{"formula": "SrLaPd4", "sg": "F-43m", "xc": "r2SCAN", "formation energy [eV per atom]": -0.74}
{"formula": "monoclinic Sr3Al2P4", "sg": "No. 15", "case": "Si-for-Al substitution, in the growth environment that most promotes this defect", "xc": "r2SCAN with HSE06 band edges", "remark": "further charges may be stable", "formation energy with Fermi level in mid gap [eV]": 0.49}
{"formula": "Hf4Ir2Cu3", "sg": "P-3m1", "xc": "r2SCAN", "calculated band gap [eV]": 0.00}
{"formula": "orthorhombic RuSb2(010) grown on distorted antiperovskite Ca3AsN(110)", "xc": "r2SCAN+rVV10", "work of separation [J/m²]": 0.97, "shortest distance across [Å]": 2.57, "interface dipole [eV]": 2.47}
{"formula": "rhombohedral HgGeCl6", "sg": "No. 148", "xc": "r2SCAN+D3(BJ)", "volume [Å³ per atom]": 23.1}
{"formula": "Be2Cu4SnGeS8", "sg": "C2", "xc": "r2SCAN", "mean distance from Ge to its 4 nearest neighbours [Å]": 2.267, "mean distance from Sn to its 4 nearest neighbours [Å]": 2.411}
{"formula": "LiPb2SbSe4", "sg": "Imma", "xc": "r2SCAN+rVV10", "volume [Å³ per atom]": 25.7}
{"formula": "orthorhombic BaSi6N8", "sg": "No. 44", "case": "absolute temperature 300 K", "xc": "r2SCAN", "median free path (heat carriers) [nm]": 38, "median speed (heat carriers) [km/s]": 4.2, "median lifetime (heat carriers) [ps]": 9.0}
{"formula": "tetragonal Ba2OTe", "sg": "No. 129", "case": "same cell size and shape as Sr2OTe", "xc": "LDA", "calculated band gap [eV]": 1.29, "experiment": "unstrained Ba2OTe (P4/nmm): optical gap = 3.0 eV (approximate value)"}
{"formula": "(1 1 0) thortveitite-type Sc2Ge2O7 surface", "case": "5.1-Å-thick slab", "xc": "HSEsol", "remark": "doubtful: it includes the strain energy of another functional's geometry", "surface energy [J/m²]": 1.08}
{"formula": "orthorhombic NiCoPdS4", "sg": "No. 74", "xc": "r2SCAN", "nearest neighbours (Co–S) [Å]": 2.25, "nearest neighbours (Ni–S) [Å]": 2.28, "nearest neighbours (Pd–S) [Å]": 2.31}
{"formula": "monoclinic Cu2MgIn2S5", "sg": "No. 8", "xc": "r2SCAN's bands fitted to HSE06's (with spin-orbit coupling)", "band gap of the bands used, in HSE06 with spin-orbit coupling [eV]": 1.26}
{"formula": "orthorhombic BiSc2WO8", "sg": "No. 65", "xc": "r2SCAN", "remark": "metallic, and in good metals electrons carry most of the heat", "bulk over shear modulus": 2.14, "longitudinal sound speed [km/s]": 6.49, "transverse sound speed [km/s]": 3.48, "mean sound speed [km/s]": 3.89, "Debye temperature [K]": 499, "minimum lattice thermal conductivity [W/(m K)]": 1.4}
{"formula": "triclinic BiClF8", "sg": "No. 2", "xc": "r2SCAN+rVV10", "nearest neighbours (Cl–F) [Å]": 1.59, "nearest neighbours (Bi–F) [Å]": 1.98}
{"formula": "rhombohedral ordered Rb0.5Na0.5HgI3", "sg": "No. 146", "xc": "r2SCAN+rVV10", "electrons per atom (filled shells, Rb 4p)": 6.0, "band centre from the valence band top (filled shells, Rb 4p) [eV]": -9.70, "electrons per atom (filled shells, Hg 5d)": 10, "band centre from the valence band top (filled shells, Hg 5d) [eV]": -5.96, "electrons per atom (filled shells, I 5p)": 5.5, "band centre from the valence band top (filled shells, I 5p) [eV]": -1.05}
{"formula": "NiAl2", "sg": "I4/mcm", "xc": "r2SCAN", "mean Bader charge (Ni) [e]": -2.81, "mean Bader charge (Al) [e]": 1.40}
{"formula": "SrYb(OH)2Br2", "sg": "P3m1", "xc": "r2SCAN", "electrons per atom (filled shells, H 1s)": 0.3, "band centre from the valence band top (filled shells, H 1s) [eV]": -9.47, "electrons per atom (filled shells, Br 4p)": 5.5, "band centre from the valence band top (filled shells, Br 4p) [eV]": -5.81}
{"formula": "monoclinic Ba2RhZn2", "sg": "No. 12", "xc": "r2SCAN", "interband ε2 (0.5 eV)": 48, "interband ε2 (0.75 eV)": 33, "interband ε2 (1 eV)": 25, "interband ε2 (1.25 eV)": 22, "interband ε2 (1.5 eV)": 20, "interband ε2 (2 eV)": 16}
{"formula": "orthorhombic TbPdAs", "sg": "No. 62", "xc": "r2SCAN", "states at the Fermi level [per eV per atom]": 0.016}
{"formula": "Na2PdC2", "sg": "P-3m1", "xc": "PBEsol", "lowest optical phonon at the zone centre (negative if imaginary) [cm⁻¹]": 87.28, "mean lattice thermal conductivity at 300 K [W/(m K)]": 5.365, "lattice thermal conductivity across the c axis at 300 K [W/(m K)]": 1.812, "lattice thermal conductivity along the c axis at 300 K [W/(m K)]": 12.47, "mean lattice thermal conductivity at 300 K with a single isotope of each element [W/(m K)]": 5.452}
{"formula": "tetragonal HfZrAg", "sg": "No. 107", "case": "Ti-for-Zr substitution, substitution level 1/9", "xc": "HSE06", "density of states within about 0.4 eV of the Fermi level [states/eV per atom]": 0.373}
{"formula": "LiMoS2", "sg": "P-1", "xc": "r2SCAN", "hole mass (at 12° from b) [m_e]": 2.5, "hole mass (at 14° from the normal to the ab plane) [m_e]": 5.6, "hole mass (at 7° from the normal to the bc plane) [m_e]": 38}
{"formula": "triclinic LiAc4Ti3O12", "sg": "No. 2", "xc": "r2SCAN+U", "formation energy [eV per atom]": -3.56}
{"formula": "monoclinic SnZrSi2O7", "sg": "No. 5", "case": "same cell size and shape as SnZrGe2O7", "xc": "MACE-MPA-0 (machine-learned potential)", "lowest optical phonon at the zone centre (negative if imaginary) [cm⁻¹]": -40.52}
{"formula": "orthorhombic Pb3Si3Ge2", "sg": "No. 25", "xc": "r2SCAN+rVV10", "remark": "doubtful: it includes the strain energy of another functional's geometry", "formation energy [eV per atom]": 0.30}
{"formula": "Ba2PdSn3", "sg": "Fmmm", "xc": "r2SCAN", "shear modulus [GPa]": 22.5, "Young's modulus [GPa]": 57.5, "Poisson ratio": 0.28, "density [g/cm³]": 6.15, "hydrostatic bulk modulus [GPa]": 40.0, "universal anisotropy index": 0.39}
{"formula": "CaMg2N2", "sg": "P-3m1", "xc": "ensemble Monte Carlo (on r2SCAN's valleys corrected by HSE06)", "drift velocity of electrons at 300 kV/cm [10⁷ cm/s]": 1.54}
{"formula": "rhombohedral MoRu3Ge4", "sg": "No. 146", "xc": "HSE06", "remark": "doubtful: it includes the strain energy of another functional's geometry", "formation energy [eV per atom]": -0.32}
{"formula": "triclinic Tl2SiS3", "sg": "No. 2", "case": "S-on-Tl antisite, Wyckoff position 2i (0.06, 0.11, 0.17), at the chemical potential limit that most favours the defect", "xc": "r2SCAN+rVV10 with HSE06 band edges", "formation energy with Fermi level in mid gap [eV]": 0.95}
{"formula": "La4GeBi2Se", "sg": "P2/m", "xc": "r2SCAN+rVV10", "reflectance (450 nm) [%]": 35, "reflectance (550 nm) [%]": 34, "reflectance (633 nm) [%]": 32, "reflectance (650 nm) [%]": 33}
{"formula": "tetragonal CaPdPtGe2", "sg": "No. 129", "xc": "r2SCAN", "formation energy [eV per atom]": -0.79}
{"formula": "tetragonal SnF4(001) grown on cubic SrF2(111)", "xc": "r2SCAN+rVV10", "work of separation [J/m²]": 0.142, "shortest distance across [Å]": 2.56, "interface dipole [eV]": -0.0215}